Calculated properties

| crystal | space group | theory | n (λ = 589 nm, E at 18° to c) | index of refraction for b-polarized light (589 nm) | refractive index at 589 nm in a direction 35° from the a axis |
|---|---|---|---|---|---|
| LiTl3Te2Se6 | #12 | r2SCAN+rVV10 shifted to the HSE06 gap | 4.43 | 4.83 | 5.22 |